Simulation summary

crystal  space group  method  remark  result
monoclinic Cu2ZrTe3  C2/m  HSE06 with spin–orbit coupling  -  S (undoped, τ ∝ 1/DOS, 300 K) 310 uV/K; S (undoped, τ ∝ 1/DOS, 600 K) 164 uV/K; S (undoped, τ ∝ 1/DOS, 900 K) 106 uV/K
rhombohedral InSbTe3  R3m  r2SCAN with spin–orbit coupling  The undoped crystal's own electrons and holes change the coefficient by 10 μV/K or more up to 10¹⁹ per cm³ at 300 K, up to 10²⁰ at 600 K and up to 10²⁰ at 900 K, and the second set's often at heavier doping and lower temperature too. Those values, of which some even have their sign reversed, hang on the overlap, and on giving electrons and holes the same relaxation time. r2SCAN can close a real gap. HSE06 gives these bands a gap of 0.12 eV  S (undoped, τ ∝ 1/DOS, 300 K) 34 uV/K; S (undoped, τ ∝ 1/DOS, 600 K) 27 uV/K; S (undoped, τ ∝ 1/DOS, 900 K) 11 uV/K
monoclinic lanthanum pentaphosphide  P21/m  r2SCAN with spin–orbit coupling  The undoped crystal's own electrons and holes change the coefficient by 10 μV/K or more up to 10¹⁸ per cm³ at 300 K, up to 10¹⁹ at 600 K and up to 10²⁰ at 900 K, and the second set's often at heavier doping and lower temperature too. Those values, of which some even have their sign reversed, hang on the gap, and on giving electrons and holes the same relaxation time. r2SCAN usually makes a gap too narrow. HSE06 gives these bands a gap of 0.61 eV  S (undoped, τ ∝ 1/DOS, 300 K) 150 uV/K; S (undoped, τ ∝ 1/DOS, 600 K) -16 uV/K; S (undoped, τ ∝ 1/DOS, 900 K) -41 uV/K
orthorhombic La3BiO4Se3  Amm2  r2SCAN with spin–orbit coupling  -  S (undoped, τ ∝ 1/DOS, 900 K) 438 uV/K
tetragonal ordered Mg0.5Hg0.5Te  I-42d  HSE06 with spin–orbit coupling  -  S (undoped, τ ∝ 1/DOS, 900 K) -756 uV/K
monoclinic AuInS  P21/c  r2SCAN with spin–orbit coupling  The undoped crystal's own electrons and holes change the coefficient by 10 μV/K or more up to 10¹⁸ per cm³ at 900 K, and the second set's often at heavier doping and lower temperature too. Those values hang on the gap, and on giving electrons and holes the same relaxation time. r2SCAN usually makes a gap too narrow. HSE06 gives these bands a gap of 1.37 eV  S (undoped, τ ∝ 1/DOS, 600 K) 26 uV/K; S (undoped, τ ∝ 1/DOS, 900 K) -180 uV/K
orthorhombic lead sulfide  Cmcm  HSE06 with spin–orbit coupling  -  S (undoped, τ ∝ 1/DOS, 600 K) -3 uV/K; S (undoped, τ ∝ 1/DOS, 900 K) 62 uV/K
monoclinic Ca2BiF  P21/c  r2SCAN with spin–orbit coupling  The undoped crystal's own electrons and holes change the coefficient by 10 μV/K or more up to 10¹⁸ per cm³ at 900 K, and the second set's often at heavier doping and lower temperature too. Those values hang on the gap, and on giving electrons and holes the same relaxation time. r2SCAN usually makes a gap too narrow  S (undoped, τ ∝ 1/DOS, 600 K) 372 uV/K; S (undoped, τ ∝ 1/DOS, 900 K) 334 uV/K
monoclinic BaSnO2  P21/c  r2SCAN with spin–orbit coupling  -  S (undoped, τ ∝ 1/DOS, 900 K) -566 uV/K
hexagonal rubidium antimonide  -  HSE06 with spin–orbit coupling  -  S (undoped, τ ∝ 1/DOS, 600 K) -393 uV/K; S (undoped, τ ∝ 1/DOS, 900 K) -240 uV/K
tetragonal Ag2CdSnS4  I-42m  HSE06 with spin–orbit coupling  -  S (undoped, τ ∝ 1/DOS, 900 K) -724 uV/K
trigonal BaMg5Sb4  P-3m1  HSE06 with spin–orbit coupling  -  S (undoped, τ ∝ 1/DOS, 600 K) 192 uV/K